Computed values

With revPBE, we obtain for YAl₂ [Fd3̄m] a second-order elastic constant C33 of 167 GPa, a second-order elastic constant C44 of 54.6 GPa and a second-order elastic constant C66 of 54.6 GPa.
With MS2, we obtain for rock-salt SrSe [Fm-3m] a second-order elastic constant C33 of 107 GPa, a second-order elastic constant C44 of 22.6 GPa and a second-order elastic constant C66 of 22.6 GPa.
Calculations on Cu₂ZnAsS₄ [I4̄2m] with GGA-PBEsol yield a second-order elastic constant C33 of 98.86 GPa, a second-order elastic constant C44 of 19.03 GPa, a Poisson's ratio (Hill) of 0.394, a polycrystalline longitudinal elastic wave velocity vl of 4.902 km s⁻¹, a shear sound speed (polycrystalline) of 2.053 km s⁻¹ and a θD from elastic constants of 259.6 K.
Calculations on LiCaAlF₆ [P3̄1c] with r²SCAN+D3 yield a second-order elastic constant C33 of 114 GPa, a second-order elastic constant C44 of 55.5 GPa and a second-order elastic constant C66 of 40.1 GPa.
Calculations on hercynite (FeAl₂O₄) with r²SCAN0 yield a second-order elastic constant C33 of 289 GPa, a second-order elastic constant C44 of 131 GPa and a second-order elastic constant C66 of 131 GPa. In the lab, it shows a C44 of 133.5 GPa (hercynite, spinel, single crystal, 298 K).
Calculations on anti-K2NiF4-type Ca₄As₂O with GGA-PBEsol yield a second-order elastic constant C33 of 117.2 GPa, a second-order elastic constant C44 of 38.53 GPa, a Poisson's ratio (Hill) of 0.213, a polycrystalline longitudinal elastic wave velocity vl of 5.866 km s⁻¹, a shear sound speed (polycrystalline) of 3.543 km s⁻¹ and a θD from elastic constants of 415.1 K.
Calculations on CdSb [Pbca] with B3LYP yield a second-order elastic constant C33 of 58.9 GPa, a second-order elastic constant C44 of 17.6 GPa and a second-order elastic constant C66 of 21.4 GPa.
Calculations on α-WB with LDA yield a second-order elastic constant C33 of 631 GPa, a second-order elastic constant C44 of 246 GPa and a second-order elastic constant C66 of 276 GPa.
With GGA-PBEsol, we obtain for HfZrTi₂N₄ [I4/mmm] a second-order elastic constant C33 of 626.0 GPa, a second-order elastic constant C44 of 141.6 GPa, a Poisson's ratio (Hill) of 0.236, a polycrystalline longitudinal elastic wave velocity vl of 7.944 km s⁻¹, a shear sound speed (polycrystalline) of 4.669 km s⁻¹ and a θD from elastic constants of 701.7 K.
Calculations on alpha-BiB₃O₆ [C2] with GGA-PBE (remark: it relaxed far from the starting structure) yield a second-order elastic constant C33 of 117 GPa, a second-order elastic constant C44 of 7.2 GPa and a second-order elastic constant C66 of 63.9 GPa.
With CAM-B3LYP, we obtain for Mg₂PbSiAs₄ [I4̄] a second-order elastic constant C33 of 82.53 GPa, a second-order elastic constant C44 of 43.35 GPa, a Poisson's ratio (Hill) of 0.269, a polycrystalline longitudinal elastic wave velocity vl of 4.659 km s⁻¹, a shear sound speed (polycrystalline) of 2.620 km s⁻¹ and a θD from elastic constants of 292.9 K.
Calculations on Bi2ZnB2O7 [Pba2] with r²SCANh yield a second-order elastic constant C33 of 184 GPa, a second-order elastic constant C44 of 60.7 GPa and a second-order elastic constant C66 of 50.3 GPa.